crystal, symmetry, system, theory, remark, result
Ta2O5, #8, "point defect F_O, site 4b at 0.43 0.27 0.38", r2SCAN with HSE06 band edges, further charges may be stable, N_unpaired (q = +1) 0.00; N_unpaired (q = 0) 1
La4Co3MnO12, #2, "(1-12) surface, top layer 4 O, then O", r²SCAN, -, surface formation energy 1.22 J/m²
orthorhombic Lu2Mo3O12, -, point defect Mo_Lu, r2SCAN with HSE06 band edges, -, emission FWHM at 300 K for electron capture in charge state +2 0.62 eV
Be2STe, #122, +2.4% biaxial strain in the (001) plane, GAM, -, static relative permittivity 9.0
Ba6CuAu3, P21/m, -, r²SCAN, -, electron occupation of the 5p subshell per barium atom 6.0; barycentre of the filled part of the Ba 5p band referenced to the Fermi energy -14.55 eV; electron occupation of the 3d subshell per copper atom 9.9; barycentre of the filled part of the Cu 3d band referenced to the Fermi energy -2.71 eV; electron occupation of the 5d subshell per gold atom 9.8; barycentre of the filled part of the Au 5d band referenced to the Fermi energy -4.78 eV
LaMgIn2, #225, -, r²SCAN, -, wavelength of the reflectance dip 480 nm; R at the reflectance dip 56 %
BN, P63/mmc, "Ag migration by the interstitial mechanism, hexagonal, charge +1", r²SCAN, -, migration barrier in the (0 0 1) plane 0.02 eV
Ac5InTe4, #87, (001) surface, r2SCAN+rVV10, -, work function φ 2.81 eV